Computed values

rock salt burnt lime, S_O
functional: DD-RSH-CAM
transition level (0/+2) above E_v: 1.28 eV
transition level (0/+2) below E_c: 5.79 eV

strontium hexafluorozirconate (#67), Sr_i
functional: DD-RSH-CAM
remark: further charges may be stable
double donor level (+1/+2) above E_v: 9.44 eV
double donor level (+1/+2) below E_c: 3.14 eV

NdSF (P4/nmm), interstitial H
functional: DD-RSH-CAM
remark: further charges may be stable; 4f levels left out
transition level (-1/+1) above E_v: 2.60 eV
transition level (-1/+1) below E_c: 0.04 eV

CsOH·2H2O (Pca21), Cl on O's site, site 4a at 0.2 0.19 0.69
functional: r2SCAN with HSE06 band edges
transition level (-1/+1) above E_v: 4.58 eV
transition level (-1/+1) below E_c: 1.85 eV

AcCl3 (P63/m), O on Cl's site
functional: HSE06
double donor level (+1/+2) above E_v: 0.04 eV
double donor level (+1/+2) below E_c: 6.33 eV
donor level (0/+1) above E_v: 1.68 eV
donor level (0/+1) below E_c: 4.69 eV
acceptor level (-1/0) above E_v: 1.70 eV
acceptor level (-1/0) below E_c: 4.67 eV

BaAl2P4O14 (#2), Cl_O, crystallographic site 2i, (x, y, z) = (0.07, 0.68, 0.26)
functional: r2SCAN with HSE06 band edges
transition level (-1/+1) above E_v: 4.08 eV
transition level (-1/+1) below E_c: 3.39 eV

ZnRb2H4 (#62), V_H, Wyckoff position 4c at (0.46, 0.25, 0.59)
functional: r2SCAN with HSE06 band edges
donor level (0/+1) above E_v: 2.95 eV
donor level (0/+1) below E_c: 2.24 eV
acceptor level (-1/0) above E_v: 4.16 eV
acceptor level (-1/0) below E_c: 1.03 eV

Zr3Sn2Se8 (C2/m), Sn on Se's site, site 4i at 0.11 0 0.4
functional: r2SCAN+rVV10 with HSE06 band edges
remark: further charges may be stable
transition level (+3/+4) above E_v: 0.13 eV
transition level (+3/+4) below E_c: 0.77 eV
transition level (+1/+3) above E_v: 0.39 eV
transition level (+1/+3) below E_c: 0.51 eV
donor level (0/+1) above E_v: 0.47 eV
donor level (0/+1) below E_c: 0.43 eV

α-quartz germanium(IV) oxide, V_O–V_O pair
functional: r²SCAN
remark: v_O–v_O(+2) may not be converged
transition level (0/+2) above E_v: 1.85 eV

Mg2B24C (P-4n2), interstitial H
functional: r2SCAN with HSE06 band edges
donor level (0/+1) above E_v: 2.35 eV
donor level (0/+1) below E_c: 1.04 eV
acceptor level (-1/0) above E_v: 2.87 eV
acceptor level (-1/0) below E_c: 0.52 eV

MgMo3S4 (P-1), Br on S's site, site 2i at 0.21 0.67 0.2
functional: r2SCAN with HSE06 band edges
donor level (0/+1) above E_v: 1.86 eV
donor level (0/+1) below E_c: 0.03 eV

Si2CN4 (#41), Cu_C
functional: HSE06
acceptor level (-1/0) above E_v: 2.28 eV
acceptor level (-1/0) below E_c: 3.51 eV
double acceptor level (-2/-1) above E_v: 3.53 eV
double acceptor level (-2/-1) below E_c: 2.26 eV
triple acceptor level (-3/-2) above E_v: 3.83 eV
triple acceptor level (-3/-2) below E_c: 1.96 eV

strontium metagermanate (#2), As_Ge, crystallographic site 2i, (x, y, z) = (0.24, 0.2, 0.86)
functional: HSE06
transition level (-1/+1) above E_v: 3.69 eV
transition level (-1/+1) below E_c: 1.56 eV

kesterite ZnAg2GeS4, V_Ge
functional: r2SCAN with HSE06 band edges
remark: further charges may be stable
double donor level (+1/+2) above E_v: 0.71 eV
double donor level (+1/+2) below E_c: 1.44 eV
donor level (0/+1) above E_v: 0.83 eV
donor level (0/+1) below E_c: 1.33 eV
acceptor level (-1/0) above E_v: 1.45 eV
acceptor level (-1/0) below E_c: 0.70 eV

Bi2NdO4I (#123), I_O
functional: HSE06
remark: 4f levels left out
donor level (0/+1) above E_v: 2.04 eV
donor level (0/+1) below E_c: 0.00 eV

α-quartz silicon(IV) oxide, S_O–C_O pair
functional: r²SCAN
donor level (0/+1) above E_v: 2.81 eV

GaSc3Te6 (#36), N_Te, 8b site (0.16, 0.04, 0.3)
functional: HSE06
transition level (-1/+1) above E_v: 0.33 eV
transition level (-1/+1) below E_c: 0.72 eV

m-hafnium(IV) oxide, Si_Hf–Sc_Hf pair
functional: r²SCAN
acceptor level (-1/0) above E_v: 0.41 eV
double acceptor level (-2/-1) above E_v: 4.00 eV

YAG (yttrium aluminium garnet) (#230), Ta_Al, 16a site at (0, 0, 0)
functional: HSE06
double acceptor level (-2/-1) above E_v: 6.25 eV
double acceptor level (-2/-1) below E_c: 0.06 eV

Ga3ZnON3 (#1), Gd_Zn, 1a site at (0.66, 0.84, 0.75)
functional: HSE06
remark: further charges may be stable; 4f levels left out
donor level (0/+1) above E_v: 2.58 eV
donor level (0/+1) below E_c: 0.03 eV

cesium tetrathioarsenate (#62), S_i
functional: r2SCAN+rVV10 with HSE06 band edges
double donor level (+1/+2) above E_v: 0.38 eV
double donor level (+1/+2) below E_c: 3.10 eV
donor level (0/+1) above E_v: 0.62 eV
donor level (0/+1) below E_c: 2.85 eV
acceptor level (-1/0) above E_v: 3.08 eV
acceptor level (-1/0) below E_c: 0.40 eV

ZnCd2MgSe4 (#82), Ni_Mg
functional: HSE06
acceptor level (-1/0) above E_v: 2.07 eV
acceptor level (-1/0) below E_c: 0.15 eV

anatase (titanium(IV) oxide), Ga_Ti
functional: r2SCAN with HSE06 band edges
triple donor level (+2/+3) above E_v: 0.68 eV
triple donor level (+2/+3) below E_c: 2.96 eV

Ga4Y2Sr6O15 (#5), Mn_Ga, Wyckoff position 4c at (0.01, 0.51, 0.23)
functional: r2SCAN with HSE06 band edges
remark: further charges may be stable
double donor level (+1/+2) above E_v: 2.30 eV
double donor level (+1/+2) below E_c: 2.93 eV
donor level (0/+1) above E_v: 2.60 eV
donor level (0/+1) below E_c: 2.64 eV
acceptor level (-1/0) above E_v: 3.41 eV
acceptor level (-1/0) below E_c: 1.82 eV

ScCuBaS3 (#63), Cu_Sc
functional: r2SCAN with HSE06 band edges
double acceptor level (-2/-1) above E_v: 0.75 eV
double acceptor level (-2/-1) below E_c: 1.02 eV

Mg3CaSiN4 (#88), V_Mg, frac. coords [0.02, 0.09, 0.06], Wyckoff symbol 16f
functional: HSE06
remark: further charges may be stable
double acceptor level (-2/-1) above E_v: 1.25 eV
double acceptor level (-2/-1) below E_c: 2.45 eV

Ba2Ge2Te5 (#33), I_Te, 4a site at (0.08, 0.7, 0.55)
functional: HSE06
remark: further charges may be stable
transition level (-1/+1) above E_v: 1.18 eV
transition level (-1/+1) below E_c: 0.17 eV

CaSr2P2 (#72), Li_Sr
functional: HSE06
transition level (-1/+1) above E_v: 0.50 eV
transition level (-1/+1) below E_c: 1.46 eV

Mo2InBi3O12 (#15), N_O, frac. coords [0.09, 0.48, 0.09], Wyckoff symbol 8f
functional: HSE06
triple donor level (+2/+3) above E_v: 0.91 eV
triple donor level (+2/+3) below E_c: 3.05 eV

Zn3TeS2 (#9), V_Te
functional: HSE06
transition level (0/+2) above E_v: 1.30 eV
transition level (0/+2) below E_c: 1.28 eV

AlAg2BS4 (#82), Sr_Ag, Wyckoff position 2c at (0, 0.5, 0.25)
functional: r2SCAN with HSE06 band edges
transition level (-1/+1) above E_v: 2.93 eV
transition level (-1/+1) below E_c: 0.30 eV

AgZnInTe3 (Cm), In on Zn's site
functional: r2SCAN+rVV10 with HSE06 band edges
donor level (0/+1) above E_v: 1.01 eV
donor level (0/+1) below E_c: 0.01 eV